magnesium pyrosulfate (P2_12_12_1) by r²SCAN -> unit cell volume 527.2 Å³, number of atoms in the cell 40, volume per atom 13.18 Å³
Tc8CrW3Si4 (Pm-3m) by r²SCAN -> unit cell volume (16 atoms) 220.8 Å³
SnMnCs2Te4 (Fddd) by SevenNet-0 (machine-learned potential) -> unit cell volume 2862 Å³, number of atoms in the cell 64, volume per atom 44.72 Å³
Ta4GeSn3 (P-43m) by mBEEF -> cell volume 227.1 Å³, number of atoms in the cell 8
Sn2Cd2MgO5 (Cm) by GGA-PBEsol -> unit-cell volume (20 atoms) 309.3 Å³
LaAsSe (P4/nmm) by r²SCAN+rVV10 -> cell volume V (Z = 2) 150.9 Å³
lead zirconate (Amm2) by r²SCAN -> volume of the unit cell 146.7 Å³, number of formula units Z 2
InAuTi (P6_3/mmc) by r²SCAN+rVV10 -> unit cell volume (Z = 2) 109.2 Å³
AlPd3Au3Pt (C2/c) by PET-OMat-S (machine-learned potential) -> cell volume 514.0 Å³, number of formula units Z 4, volume per atom 16.06 Å³
Ag2AsSe5 (P1) by r²SCAN+rVV10 -> unit cell volume (Z = 1) 218.8 Å³, volume per atom 27.35 Å³
TlAs2 (P6/mmm) by GGA-PBEsol -> unit cell volume (3 atoms) 65.78 Å³, volume per atom 21.93 Å³
NiCoSi2 (P4/mmm) by GGA-PBEsol -> unit-cell volume (4 atoms) 42.93 Å³